Calculated properties

ZnAl2SiO6 (C2/c), at 300 K by r²SCAN → frequency at which the normalised accumulated lattice thermal conductivity reaches 50% 65 cm⁻¹, frequency at which the normalised accumulated lattice thermal conductivity reaches 90% 297 cm⁻¹
HfRuIrGa (F-43m), at 300 K by r²SCAN → frequency at which the normalised accumulated lattice thermal conductivity reaches 50% 92 cm⁻¹, frequency at which the normalised accumulated lattice thermal conductivity reaches 90% 169 cm⁻¹
Ag2BeSnTe4 (I-42m, #121), 300 K by r2SCAN+rVV10 → frequency at which the normalised accumulated lattice thermal conductivity reaches 50% 25 cm⁻¹, frequency at which the normalised accumulated lattice thermal conductivity reaches 90% 58 cm⁻¹
Ba2SrTeO6 (R-3), at 300 K by r²SCAN → frequency at which the normalised accumulated lattice thermal conductivity reaches 50% 132 cm⁻¹, frequency at which the normalised accumulated lattice thermal conductivity reaches 90% 418 cm⁻¹
calcite-type FeBO3, 300 K by r2SCAN+U → frequency at which the normalised accumulated lattice thermal conductivity reaches 50% 127 cm⁻¹, frequency at which the normalised accumulated lattice thermal conductivity reaches 90% 267 cm⁻¹
In2Te3 (Imm2, #44), 300 K by r2SCAN+rVV10 → frequency at which the normalised accumulated lattice thermal conductivity reaches 50% 32 cm⁻¹, frequency at which the normalised accumulated lattice thermal conductivity reaches 90% 58 cm⁻¹
SrB2O4 (P21/c, #14), 300 K by r²SCAN → frequency at which the normalised accumulated lattice thermal conductivity reaches 50% 83 cm⁻¹, frequency at which the normalised accumulated lattice thermal conductivity reaches 90% 415 cm⁻¹
CrSiTe3 (R-3, #148), 300 K by r2SCAN+rVV10 → frequency at which the normalised accumulated lattice thermal conductivity reaches 50% 44 cm⁻¹, frequency at which the normalised accumulated lattice thermal conductivity reaches 90% 78 cm⁻¹
YOCl (R-3m, #166), 600 K by r2SCAN+rVV10 → frequency at which the normalised accumulated lattice thermal conductivity reaches 50% 76 cm⁻¹, frequency at which the normalised accumulated lattice thermal conductivity reaches 90% 157 cm⁻¹
CaSnO3 (Cmcm), at 600 K by r²SCAN → frequency at which the normalised accumulated lattice thermal conductivity reaches 50% 105 cm⁻¹, frequency at which the normalised accumulated lattice thermal conductivity reaches 90% 299 cm⁻¹
Ba3MnSn2O9 (P-3m1, #164), 600 K by r2SCAN+U → frequency at which the normalised accumulated lattice thermal conductivity reaches 50% 64 cm⁻¹, frequency at which the normalised accumulated lattice thermal conductivity reaches 90% 216 cm⁻¹
RuPS (P21/c), at 300 K by r²SCAN → frequency at which the normalised accumulated lattice thermal conductivity reaches 50% 110 cm⁻¹, frequency at which the normalised accumulated lattice thermal conductivity reaches 90% 210 cm⁻¹
CaCuMg30O32 (P4/mmm, #123), 600 K by r²SCAN → frequency at which the normalised accumulated lattice thermal conductivity reaches 50% 70 cm⁻¹, frequency at which the normalised accumulated lattice thermal conductivity reaches 90% 283 cm⁻¹
Co3S4 (Fd-3m, #227), 300 K by r²SCAN → frequency at which the normalised accumulated lattice thermal conductivity reaches 50% 78 cm⁻¹, frequency at which the normalised accumulated lattice thermal conductivity reaches 90% 183 cm⁻¹
La2CoAlO6 (R-3), at 600 K by r2SCAN+U → frequency at which the normalised accumulated lattice thermal conductivity reaches 50% 171 cm⁻¹, frequency at which the normalised accumulated lattice thermal conductivity reaches 90% 408 cm⁻¹
YAl2N3 (Cmc21, #36), 300 K by r²SCAN → frequency at which the normalised accumulated lattice thermal conductivity reaches 50% 74 cm⁻¹, frequency at which the normalised accumulated lattice thermal conductivity reaches 90% 330 cm⁻¹